Calculated properties

Cs2CeU2Se6 [C2/m] / r²SCAN+rVV10 / unit cell volume (Z = 2) 805.2 Å³ / volume per atom 36.60 Å³
β-V2N [P-31m] / r²SCAN / unit-cell volume (9 atoms) 92.97 Å³